## tetragonal Cd2TeSe [I-42d], element: Te
r2SCAN+rVV10, harmonic results
ratio of the lowest phonon gap's upper edge to its lower (1 if there is no gap) by r2SCAN: 1.05
zero-point energy by r2SCAN: 20.8 meV per atom
vibrational entropy at 298 K by r2SCAN: 181.6 J/(mol K)
mean frequency of Te's vibrations by r2SCAN: 109 cm⁻¹
mean force constant of Te by r2SCAN: 109 N/m
root-mean-square displacement of Te along one axis at 0 K by r2SCAN: 0.0427 Å

## monoclinic Lu2Si2O7 [C2/m]
r2SCAN results
isochoric heat capacity (50 K): 31 J/(mol K)
isochoric heat capacity (100 K): 77 J/(mol K)
isochoric heat capacity (200 K): 145 J/(mol K)
isochoric heat capacity (298 K): 187 J/(mol K)
isochoric heat capacity (600 K): 242 J/(mol K)
isochoric heat capacity (1000 K): 262 J/(mol K)

## Sr2Cu3AgGa4 [P-4m2]
r2SCAN results
energy above hull: 70 meV/atom
cohesive energy: 3.25 eV/atom
states at Fermi level: 0.46 per eV per atom
unenhanced Sommerfeld coefficient: 10.9 mJ/(mol K²)
density: 6.43 g/cm³

## monoclinic CoFe3P4 [Pm]
r2SCAN results
energy above hull: 2 meV/atom
cohesive energy: 4.50 eV/atom
states at Fermi level: 0.19 per eV per atom
unenhanced Sommerfeld coefficient: 3.52 mJ/(mol K²)
density: 6.45 g/cm³

## amorphous Si63Ba37 oxynitride with 51% N
r2SCAN+rVV10 results
remark: a learned potential made the glass
vibrational entropy at 300 K: 2.24 k_B per atom
zero-point energy: 87.0 meV/atom

## rhombohedral InAuPtSr [R3m]
r2SCAN results
energy above hull: 85 meV/atom
cohesive energy: 4.04 eV/atom
states at Fermi level: 0.43 per eV per atom
unenhanced Sommerfeld coefficient: 4.04 mJ/(mol K²)
density: 10.01 g/cm³
formation energy with spin-orbit coupling: -0.700 eV/atom

## orthorhombic Al2CaSiN4 [Pmn21]
r2SCAN results
vibrational entropy (50 K): 2.4 J/(mol K)
vibrational entropy (100 K): 13.6 J/(mol K)
vibrational entropy (200 K): 52.8 J/(mol K)
vibrational entropy (298 K): 95.2 J/(mol K)
vibrational entropy (600 K): 202.4 J/(mol K)
vibrational entropy (1000 K): 296.0 J/(mol K)

## a-Al-La-Mg-O-N (cation ratio Al:La:Mg = 60:33:7, N/(N+O) = 0.21)
r2SCAN+rVV10 results
remark: a learned potential made the glass
vibrational entropy at 300 K: 2.16 k_B per atom
zero-point energy: 76.4 meV/atom

## orthorhombic PbNi2Ho2 [Cmmm]
r2SCAN results
remark: 4f levels left out
energy above hull: 0.0 meV/atom
states at Fermi level: 0.58 per eV per atom
unenhanced Sommerfeld coefficient: 6.85 mJ/(mol K²)
density: 10.73 g/cm³
formation energy with spin-orbit coupling: -0.564 eV/atom

## a-ScO (atomic ratio Sc:O = 40:60)
r2SCAN+rVV10 results
remark: a learned potential made the glass
vibrational entropy at 300 K: 2.09 k_B per atom
zero-point energy: 68.9 meV/atom

## MnCo3 [P63/mmc], -2% biaxial strain in the (0001) plane
PBEsol+DMFT results
electronic heat capacity coefficient γ: 33.476 mJ/(mol K²)

## monoclinic W2Ti2C3 [C2/m]
r2SCAN results
energy above hull: 57 meV/atom
cohesive energy: 7.46 eV/atom
states at Fermi level: 0.32 per eV per atom
unenhanced Sommerfeld coefficient: 5.32 mJ/(mol K²)
density: 10.54 g/cm³
formation energy with spin-orbit coupling: -0.567 eV/atom

## triclinic Ga2CuPt [P-1]
r2SCAN results
energy above hull: 112 meV/atom
cohesive energy: 4.17 eV/atom
states at Fermi level: 0.28 per eV per atom
unenhanced Sommerfeld coefficient: 2.60 mJ/(mol K²)
density: 10.73 g/cm³
formation energy with spin-orbit coupling: -0.347 eV/atom

## Rh2FeIn [P4/mmm]
r2SCAN results
energy above hull: 50 meV/atom
cohesive energy: 4.81 eV/atom
states at Fermi level: 0.35 per eV per atom
unenhanced Sommerfeld coefficient: 3.32 mJ/(mol K²)
density: 10.49 g/cm³

## cubic Ru2NbZr(1 1 0) surface [Fm-3m], film thickness 4.5 Å
PBEsol+DMFT results
electronic heat capacity coefficient γ: 10.744 mJ/(mol K²)

## CaNi4Ga6 [P-6m2]
r2SCAN results
energy above hull: 70 meV/atom
cohesive energy: 3.83 eV/atom
states at Fermi level: 0.34 per eV per atom
unenhanced Sommerfeld coefficient: 8.7 mJ/(mol K²)
density: 7.14 g/cm³

## amorphous Ta60Si40
r2SCAN results
remark: a learned potential made the glass
states at Fermi level: 0.47 per eV per atom
bare Sommerfeld coefficient: 1.3 ×10⁻⁴ k_B/K per atom

## monoclinic NbZr5N6 [C2/m]
r2SCAN results
energy above hull: 44 meV/atom
cohesive energy: 7.11 eV/atom
states at Fermi level: 0.33 per eV per atom
unenhanced Sommerfeld coefficient: 9.2 mJ/(mol K²)
density: 7.40 g/cm³

## orthorhombic CoBaSi2(1 0 0) surface [Pmmn], film thickness 3.9 Å
PBEsol+DMFT results
electronic heat capacity coefficient γ: 11.852 mJ/(mol K²)

## hexagonal AlZr4C2Se [P-6m2]
r2SCAN results
energy above hull: 33 meV/atom
cohesive energy: 6.57 eV/atom
states at Fermi level: 0.20 per eV per atom
unenhanced Sommerfeld coefficient: 3.76 mJ/(mol K²)
density: 6.05 g/cm³

## hexagonal V [P63/mmc]
PBEsol+DMFT results
electronic heat capacity coefficient γ: 5.379 mJ/(mol K²)
measured: V (bcc, Im-3m): Sommerfeld coefficient = 9.8 mJ/(mol K²)

## orthorhombic ZnSr2GeSi2 [Pmm2]
r2SCAN+rVV10, harmonic, at constant volume results
harmonic heat capacity at 298 K by r2SCAN: 139.8 J/(mol K)

## orthorhombic Ga3Al2N5 [Imm2]
r2SCAN results
lowest optical phonon at the zone centre (negative if imaginary): 135.3 cm⁻¹
mean linear thermal expansion coefficient at 300 K: 3.159 10⁻⁶/K
mean Grüneisen parameter at 300 K: 0.775
heat capacity at constant pressure at 300 K: 165.0 J/(mol K)
entropy at 298.15 K: 137.0 J/(mol K)

## monoclinic Sc4SiPTe2 [P2/m]
r2SCAN results
energy above hull: 31 meV/atom
cohesive energy: 4.92 eV/atom
states at Fermi level: 0.33 per eV per atom
unenhanced Sommerfeld coefficient: 6.24 mJ/(mol K²)
density: 4.56 g/cm³
formation energy with spin-orbit coupling: -1.331 eV/atom